Calculated properties

EAM (force field) gives tetragonal FePt6Ni (P4/mmm) a unit cell volume of 111.1 Å³ and a number of atoms in the cell of 8.

MS2 gives NbFeSb (F-43m) a cell volume (12 atoms) of 204.4 Å³ and a volume per atom of 17.03 Å³.

r²SCAN predicts that tetragonal Ba2SrSn2O7 (I4/mmm) has a unit cell volume (Z = 2) of 362.6 Å³.

PBEsol gives orthorhombic Ti2NbVO8 (Imm2) a unit cell volume (Z = 2) of 253.3 Å³.

r2SCAN+U predicts that LiBeVO4 (I-4) has a cell volume V (Z = 2) of 154.0 Å³.

SevenNet-l3i5 (machine-learned potential) gives HfZr2SiO8 (P2/m) a unit cell volume (Z = 1) of 142.0 Å³.

r²SCAN gives hexagonal LaScIn4 (P6/mmm) a unit cell volume (Z = 1) of 153.7 Å³.

PBEsol gives tetragonal Co5AlSi2 (P4/mmm) a volume of the unit cell of 84.88 Å³ and a number of atoms in the cell of 8.

PET-OMAD-S (machine-learned potential) predicts that orthorhombic InSbS4 (Cmmm) has a cell volume V of 281.5 Å³ and a number of atoms in the cell of 12.

PET-OMAD-S (machine-learned potential) gives SiGeC2 (P-4m2) a unit cell volume (4 atoms) of 44.36 Å³ and a volume per atom of 11.09 Å³.

SevenNet-0 (machine-learned potential) predicts that In2Ga3AlN6 (P3m1) has a unit cell volume (12 atoms) of 155.2 Å³.

MACE-MPA-0 (machine-learned potential) predicts that LaCeBr6 (P-6) has a cell volume of 254.3 Å³ and a number of formula units Z of 1.